Calculated properties

Compound & Space group & Method & Remark & Result \\
\hline
PrHo₃S₆ & P2₁/m & DFT (r2SCAN) & - & volume of the unit cell 470.8 Å³; number of atoms in the cell 20; volume per atom 23.54 Å³ \\
ordered V₂W₂.₅Mo₀.₅ & P4/mmm & DFT (r2SCAN) & - & conventional cell volume 146.9 Å³; number of atoms in the cell 10 \\
BaSr2Ga2Si2 & Immm & DFT (r2SCAN) & - & unit-cell volume (Z = 2) 395.5 Å³ \\
Mo₂Te₃S & Cm & rVV10 & - & conventional cell volume 593.9 Å³; number of formula units Z 4 \\
LaAgF₄ & P4/mmm & r²SCAN+D3(BJ)-ATM & - & cell volume V 94.79 Å³; number of formula units Z 1; volume per atom 15.80 Å³ \\
KLiTlBi & R3m & PET-OMAD-S (machine-learned potential) & - & cell volume V (hexagonal axes, 12 atoms) 387.5 Å³ \\
SnTe₅ & P2/m & DFT (PBEsol) & - & volume of the unit cell (Z = 1) 186.9 Å³; volume per atom 31.15 Å³ \\
YbNi₂O₄ & C2/m & DFT (r2SCAN) & - & unit cell volume 155.7 Å³; number of formula units Z 2 \\
In₆WO₁₂ & R-3 & DFT (PBEsol) & - & conventional cell volume (hexagonal axes) 704.7 Å³; number of atoms in the cell 57 \\
dinickel boride & Fddd & DFT (r2SCAN) & - & cell volume (48 atoms) 409.9 Å³ \\
Ga₇N₃Sb₄ & R3 & hybrid DFT (HSE06) & - & volume of the conventional unit cell (hexagonal axes, 42 atoms) 818.1 Å³ \\
Ga₂SiS & I-42d & DFT (r2SCAN) & - & conventional cell volume 344.3 Å³; number of atoms in the cell 16; volume per atom 21.52 Å³ \\
ordered W₀.₅Mo₀.₅N & P-3m1 & DFT (PBEsol) & - & unit cell volume 39.43 Å³; number of atoms in the cell 4 \\
Ge2ZrHfO6 & Pmm2 & PET-OMat-S (machine-learned potential) & - & cell volume 141.8 Å³; number of formula units Z 1 \\
MgZnO2 & Cmmm & rigid-ion Morse (force field) & - & unit cell volume 198.0 Å³; number of atoms in the cell 16; volume per atom 12.38 Å³ \\
NaNbSe3 & R3c & MACE-MPA-0+D3(BJ) (machine-learned potential) & - & cell volume V (hexagonal axes) 719.0 Å³; number of atoms in the cell 30 \\
Rh2S3 & Pbcn & revTPSS & - & unit cell volume 312.6 Å³; number of formula units Z 4; volume per atom 15.63 Å³ \\
sulvanite-type Cu3TaSe4 & P-43m & LDA+U & - & cell volume 169.9 Å³; number of atoms in the cell 8 \\
H5As2PO10 & P-1 & rev-vdW-DF2 & - & volume of the unit cell (Z = 1) 175.4 Å³ \\
MgPtAl₂ & Cmcm & DFT (r2SCAN) & - & unit cell volume (Z = 4) 274.7 Å³ \\
B2 MgAu & Pm-3m & AM05 & - & unit cell volume 34.55 Å³; number of formula units Z 1; volume per atom 17.28 Å³ \\
silane & I-43m & r²SCAN+D3(BJ) & doubtful: two programs disagree under rVV10 & unit cell volume 132.3 Å³; number of formula units Z 2 \\
manganese aluminum germanide & Pnma & PET-OMat-S (machine-learned potential) & - & unit-cell volume 158.3 Å³; number of atoms in the cell 12 \\
YIrB & I4₁md & DFT (r2SCAN) & - & unit-cell volume 196.1 Å³; number of atoms in the cell 12; volume per atom 16.34 Å³ \\
KLiBa₂Ag₂Po₂Te₄ & Pmmn & r²SCAN+rVV10 & - & conventional cell volume 757.2 Å³; number of formula units Z 2 \\
RbCdAsCl6 & P312 & r²SCAN+rVV10 & - & volume of the conventional unit cell 272.6 Å³; number of atoms in the cell 9; volume per atom 30.29 Å³ \\
In₂AlN₂As & Cm & SevenNet-0+D3(BJ) (machine-learned potential) & - & unit-cell volume 421.6 Å³; number of formula units Z 4; volume per atom 17.57 Å³ \\
Y₃Sc₃RhPbSi & P-6 & DFT (r2SCAN) & - & unit cell volume (Z = 1) 216.3 Å³; volume per atom 24.04 Å³ \\
Ag₂CuAl₃ & Pm & BEEF-vdW & - & conventional cell volume 97.29 Å³; number of formula units Z 1; volume per atom 16.22 Å³ \\
LaSc₄Pd₅ & P4/mmm & DFT (r2SCAN) & - & unit cell volume (Z = 1) 190.3 Å³ \\
Ga₄PAsSb₂ & P1 & DFT (PBE) & - & cell volume 415.3 Å³; number of formula units Z 2; volume per atom 25.96 Å³ \\
ordered Mg₀.₅Cd₀.₅Se₀.₅Te₀.₅ & R3m & DFT (r2SCAN) & - & unit cell volume (hexagonal axes, 12 atoms) 369.6 Å³ \\